Computed values

compound & space group & case & functional & remark & result & measured \\
\hline
CrMnIrSi & F-43m & - & r2SCAN meta-GGA & - & formation energy relative to the convex hull 71 meV per atom; cohesive energy 5.09 eV per atom; DOS at the Fermi level 0.35 per eV per atom; bare Sommerfeld coefficient 3.32 mJ/(mol K²); D_calc 10.64 g/cm^3; ΔH_f (incl. SOC) -0.459 eV per atom & - \\
Ag5OF4 & I4/m & - & r2SCAN meta-GGA & - & formation energy relative to the convex hull 41 meV per atom; cohesive energy 2.99 eV per atom; DOS at the Fermi level 0.45 per eV per atom; bare Sommerfeld coefficient 10.6 mJ/(mol K²); D_calc 7.41 g/cm^3 & - \\
AlAuZr & No. 216 & - & DFT (PBEsol) & - & lowest zone-center optical phonon frequency (negative if imaginary) 194.5 cm^-1; mean linear expansion coefficient α at 300 K 7.460 ×10⁻⁶ K⁻¹; thermodynamic Grüneisen parameter γ_th at 300 K 1.525; C_p at 300 K 70.23 J/(mol K); standard entropy at 298.15 K 94.77 J/(mol K) & - \\
Al₈C₃N₄ & No. 166 & - & r2SCAN meta-GGA & - & formation energy relative to the convex hull 116 meV per atom; cohesive energy 5.57 eV per atom; DOS at the Fermi level 0.09 per eV per atom; bare Sommerfeld coefficient 3.3 mJ/(mol K²); D_calc 3.10 g/cm^3 & density = 3.05 g/cm³ \\
amorphous Si60Al25B15 oxynitride with 42% N & - & - & r2SCAN+rVV10 & a learned potential made the glass & vibrational contribution to the entropy at 300 K 1.42 k_B per atom; zero-point vibrational energy 108 meV per atom & - \\
Ag2PbNiCl8 & P2/m & - & r2SCAN+U+rVV10 & - & formation energy relative to the convex hull 72 meV per atom; DOS at the Fermi level 0.44 per eV per atom; bare Sommerfeld coefficient 12.4 mJ/(mol K²); D_calc 4.40 g/cm^3; ΔH_f (incl. SOC) -0.756 eV per atom & - \\
WVLa₂N₄ & No. 123 & superlattice period 1 + 1 & PBEsol+DMFT & - & Sommerfeld coefficient 9.944 mJ/(mol K²) & - \\
NbTaGe & No. 62 & - & r2SCAN meta-GGA & - & formation energy relative to the convex hull 0.0 meV per atom; cohesive energy 6.56 eV per atom; DOS at the Fermi level 0.34 per eV per atom; bare Sommerfeld coefficient 2.37 mJ/(mol K²); D_calc 11.27 g/cm^3; ΔH_f (incl. SOC) -0.475 eV per atom & - \\
amorphous Ta68Nb18Al14 oxide & - & - & r2SCAN+rVV10 & a learned potential made the glass & vibrational contribution to the entropy at 300 K 2.33 k_B per atom; zero-point vibrational energy 73.9 meV per atom & - \\
ordered Hf₀.₅Zr₀.₅CoAuZn & No. 115 & - & PBEsol+DMFT & - & Sommerfeld coefficient 24.328 mJ/(mol K²) & - \\
Pt₈Fe₂Cr & No. 12 & - & r2SCAN meta-GGA & - & formation energy relative to the convex hull 47 meV per atom; cohesive energy 5.58 eV per atom; DOS at the Fermi level 0.70 per eV per atom; bare Sommerfeld coefficient 18.3 mJ/(mol K²); D_calc 17.68 g/cm^3; ΔH_f (incl. SOC) -0.265 eV per atom & - \\
vacancy-ordered double perovskite PtCs₂I₆ & - & - & r2SCAN+rVV10 & - & vibrational entropy at 50 K 125.1 J/(mol K); vibrational entropy at 100 K 247.5 J/(mol K); vibrational entropy at 200 K 392.4 J/(mol K); vibrational entropy at 298 K 479.7 J/(mol K); vibrational entropy at 600 K 635.4 J/(mol K); vibrational entropy at 1000 K 749.7 J/(mol K) & - \\
Ga₂Co₂Y & No. 139 & - & r2SCAN meta-GGA & - & formation energy relative to the convex hull 94 meV per atom; cohesive energy 4.22 eV per atom; DOS at the Fermi level 0.60 per eV per atom; bare Sommerfeld coefficient 7.05 mJ/(mol K²); D_calc 7.05 g/cm^3 & - \\
Co₂MoTa & No. 65 & - & PET-OMAD-S (machine-learned potential) & - & lowest zone-center optical phonon frequency (negative if imaginary) 66.59 cm^-1; mean linear expansion coefficient α at 300 K 8.176 ×10⁻⁶ K⁻¹; thermodynamic Grüneisen parameter γ_th at 300 K 2.022; C_p at 300 K 95.36 J/(mol K); standard entropy at 298.15 K 129.72 J/(mol K) & - \\
Li₂KBO₃ & No. 62 & - & r2SCAN+rVV10, harmonic & - & maximum phonon frequency (dispersion-corrected r2SCAN) 1399 cm^-1; phonon entropy at 298 K from r²SCAN with van der Waals corrections 127.4 J/(mol K); ω of the most imaginary phonon mode (vdW-corrected r2SCAN, negative, 0 if absent) 0 cm^-1 & - \\
X2-Sc2SiO5 & C2/c & - & r2SCAN meta-GGA & - & vibrational entropy at 50 K 4.8 J/(mol K); vibrational entropy at 100 K 24.0 J/(mol K); vibrational entropy at 200 K 76.8 J/(mol K); vibrational entropy at 298 K 125.6 J/(mol K); vibrational entropy at 600 K 237.6 J/(mol K); vibrational entropy at 1000 K 332.0 J/(mol K) & - \\